First-principles data

Ho2Si4CN6 (P21/c), carbon-site vacancy / HSE06 (remark: further charges may be stable; 4f levels left out) / (4+/2+) defect level above the top of the valence band: 0.36 eV / (4+/2+) defect level below the bottom of the conduction band: 4.06 eV / (2+/0) defect level above the top of the valence band: 2.24 eV / (2+/0) defect level below the bottom of the conduction band: 2.19 eV / acceptor ionization energy (0/−): 3.40 eV / (0/−) defect level below the bottom of the conduction band: 1.02 eV
half-Heusler TiPtGe (F-43m), As on Ge's site / HSE06 (remark: further charges may be stable) / (+/0) defect level above the top of the valence band: 1.40 eV / donor ionization energy (+/0): 0.23 eV
BaMo4O8(PO4)2 (I-42m), nitrogen incorporated on the oxygen sublattice, on the 8i (0.13, 0.13, 0.59) site / r2SCAN with HSE06 band edges / acceptor ionization energy (0/−): 1.98 eV / (0/−) defect level below the bottom of the conduction band: 1.24 eV
SrBi6O4(PO4)4 (P-1), hydrogen interstitial / DD-RSH-CAM / (+/−) defect level above the top of the valence band: 4.52 eV / (+/−) defect level below the bottom of the conduction band: 1.53 eV